DFT-r2SCAN run on Ca5V3O14 (space group P63/m, #176) finished: mean net atomic charge of Ca from Bader analysis = 1.65 e, mean net atomic charge of V from Bader analysis = 2.23 e, mean net atomic charge of O from Bader analysis = -1.07 e
DFT-r2SCAN run on cubic Laves phase Mg2Nd finished: mean net atomic charge of Nd from Bader analysis = 0.78 e, mean net atomic charge of Mg from Bader analysis = -0.39 e
DFT-r2SCAN run on CrSr2O5 (space group C2/m, #12) finished: mean net atomic charge of Sr from Bader analysis = 1.61 e, mean net atomic charge of Cr from Bader analysis = 2.18 e, mean net atomic charge of O from Bader analysis = -1.08 e
DFT-r2SCAN run on Pd7AgAs2 (space group I4/mmm) finished: mean net atomic charge of Pd from Bader analysis = -0.08 e, mean net atomic charge of Ag from Bader analysis = 0.14 e, mean net atomic charge of As from Bader analysis = 0.19 e
DFT-r2SCAN run on Pd5YSi (space group P4/mmm, #123) finished: mean net atomic charge of Y from Bader analysis = 1.73 e, mean net atomic charge of Pd from Bader analysis = -0.53 e, mean net atomic charge of Si from Bader analysis = 0.93 e
DFT-r2SCAN run on Ga4Au3Ba2Sb (space group P-4m2, #115) finished: mean net atomic charge of Ba from Bader analysis = 1.29 e, mean net atomic charge of Au from Bader analysis = -1.06 e, mean net atomic charge of Ga from Bader analysis = 0.25 e, mean net atomic charge of Sb from Bader analysis = -0.40 e
r2SCAN+U run on Er2CuB4O10 (space group P21/c) finished: mean net atomic charge of Er from Bader analysis = 2.26 e, mean net atomic charge of Cu from Bader analysis = 1.23 e, mean net atomic charge of B from Bader analysis = 2.43 e, mean net atomic charge of O from Bader analysis = -1.55 e
DFT-r2SCAN run on LaCuAuIn (space group F-43m) finished: mean net atomic charge of La from Bader analysis = 1.48 e, mean net atomic charge of Cu from Bader analysis = -0.46 e, mean net atomic charge of Au from Bader analysis = -1.11 e, mean net atomic charge of In from Bader analysis = 0.09 e
DFT-r2SCAN run on Au3Cd5 (space group I4/mcm) finished: mean net atomic charge of Au from Bader analysis = -0.73 e, mean net atomic charge of Cd from Bader analysis = 0.44 e
DFT-r2SCAN run on Ca2GeO4 (space group Fddd, #70) finished: mean net atomic charge of Ca from Bader analysis = 1.61 e, mean net atomic charge of Ge from Bader analysis = 2.39 e, mean net atomic charge of O from Bader analysis = -1.40 e
DFT-r2SCAN run on monoclinic WGd2O6 finished: mean net atomic charge of Gd from Bader analysis = 2.21 e, mean net atomic charge of W from Bader analysis = 3.06 e, mean net atomic charge of O from Bader analysis = -1.25 e
r2SCAN+rVV10 run on Tl4Sb2S5 (space group Cm, #8) finished: mean net atomic charge of Tl from Bader analysis = 0.58 e, mean net atomic charge of Sb from Bader analysis = 1.14 e, mean net atomic charge of S from Bader analysis = -0.92 e
DFT-r2SCAN run on Ga4IrCa (space group Cmcm, #63) finished: mean net atomic charge of Ca from Bader analysis = 1.36 e, mean net atomic charge of Ir from Bader analysis = -1.52 e, mean net atomic charge of Ga from Bader analysis = 0.04 e
DFT-r2SCAN run on V5Ru6Ir (space group Immm) finished: mean net atomic charge of V from Bader analysis = 1.16 e, mean net atomic charge of Ru from Bader analysis = -0.82 e, mean net atomic charge of Ir from Bader analysis = -0.87 e
r2SCAN+rVV10 run on FeK3S3 (space group P21/c, #14) finished: mean net atomic charge of K from Bader analysis = 0.81 e, mean net atomic charge of Fe from Bader analysis = 1.16 e, mean net atomic charge of S from Bader analysis = -1.19 e
DFT-r2SCAN run on La2CuIn8 (space group P4/mmm) finished: mean net atomic charge of La from Bader analysis = 1.23 e, mean net atomic charge of Cu from Bader analysis = -0.36 e, mean net atomic charge of In from Bader analysis = -0.26 e
DFT-r2SCAN run on Ga2Ni2Sr (space group I4/mmm, #139) finished: mean net atomic charge of Sr from Bader analysis = 1.38 e, mean net atomic charge of Ni from Bader analysis = -0.46 e, mean net atomic charge of Ga from Bader analysis = -0.23 e
DFT-r2SCAN run on 2H-GaAgO2 (space group P63/mmc, #194) finished: mean net atomic charge of Ag from Bader analysis = 0.52 e, mean net atomic charge of Ga from Bader analysis = 1.99 e, mean net atomic charge of O from Bader analysis = -1.26 e
r2SCAN+U run on CrSmTeO6 (space group P-31c, #163) finished: mean net atomic charge of Sm from Bader analysis = 2.35 e, mean net atomic charge of Cr from Bader analysis = 1.89 e, mean net atomic charge of Te from Bader analysis = 3.43 e, mean net atomic charge of O from Bader analysis = -1.28 e
DFT-r2SCAN run on AlAu3Nb12 (space group Pmmm, #47) finished: mean net atomic charge of Nb from Bader analysis = 0.46 e, mean net atomic charge of Au from Bader analysis = -1.78 e, mean net atomic charge of Al from Bader analysis = -0.11 e
r2SCAN+rVV10 run on Na3La2PaSe6 (space group C2/m) finished: mean net atomic charge of Na from Bader analysis = 0.86 e, mean net atomic charge of La from Bader analysis = 1.77 e, mean net atomic charge of Pa from Bader analysis = 2.00 e, mean net atomic charge of Se from Bader analysis = -1.35 e
DFT-r2SCAN run on Cu11Ga (space group Cmmm) finished: mean net atomic charge of Cu from Bader analysis = -0.02 e, mean net atomic charge of Ga from Bader analysis = 0.27 e
r2SCAN+rVV10 run on CuNaK4O2S (space group P4/mmm, #123) finished: mean net atomic charge of K from Bader analysis = 0.77 e, mean net atomic charge of Na from Bader analysis = 0.86 e, mean net atomic charge of Cu from Bader analysis = 0.31 e, mean net atomic charge of O from Bader analysis = -1.35 e, mean net atomic charge of S from Bader analysis = -1.56 e
DFT-r2SCAN run on Al6Ta10B (space group P-31m, #162) finished: mean net atomic charge of Ta from Bader analysis = 0.29 e, mean net atomic charge of Al from Bader analysis = -0.18 e, mean net atomic charge of B from Bader analysis = -1.81 e